Simulation summary

We ran r2SCAN on La3Mg3Pt2Cu (P-62m) and found that its Tc (μ* = 0.10) is 1.1 K and its Tc (μ* = 0.16) is 0.29 K.
We ran r2SCAN on TiTe4 (P4/mcc) and found that its Tc (μ* = 0.10) is 0.00 K and its Tc (μ* = 0.16) is 0.00 K.
When Ta4NbRh (Cmmm) is calculated with PBEsol+SOC, the Tc (μ* = 0.10) is 0.00 K and the Tc (μ* = 0.16) is 0.00 K.
When Rh2ZnIn (P4/mmm) is calculated with r2SCAN, the Tc (μ* = 0.10) is 0.00 K and the Tc (μ* = 0.16) is 0.00 K.